Calculated properties

* Zr₂CN₄ (space group Immm): the RPA on formation and cohesion (on r²SCAN's orbitals) (remark: from hcp Zr) E_f (RPA) -1.07 eV atom⁻¹
* TiZr₂C₂ (space group C2/m): the RPA on formation and cohesion (on r²SCAN's orbitals) (remark: from hcp Zr and hcp Ti) E_f (RPA) -0.81 eV atom⁻¹
* Sr₃Si₂As₄ (space group C2/c): the RPA on formation and cohesion (on r²SCAN's orbitals) E_f (RPA) -0.95 eV atom⁻¹